We ran r²SCAN on tetragonal Mn4N3 [I4/mmm] and found that its formation energy from the elements is -0.56 eV/atom.